DFT results

InAu₂Sb (P-6m2) | SevenNet-0 (machine-learned potential) | conventional cell volume (Z = 1): 95.12 Å³
Ta₄GeC₂Sb (P-6m2) | DFT-r2SCAN | conventional cell volume (Z = 1): 119.6 Å³